Simulation summary

When hydrogen diffusing interstitially in LiBr·H2O (Cmcm) (ion charge: 1, path: the easiest that leads in all three directions) is calculated with r2SCAN on a learned potential's paths, the migration energy for three-dimensional diffusion is 0.38 eV. We ran r2SCAN on a learned potential's paths on magnesium vacancy hopping in Mg2TiO4 (P4_122) (ion charge: 2, path: the easiest that leads in all three directions) and found that its migration energy for three-dimensional diffusion is 0.98 eV.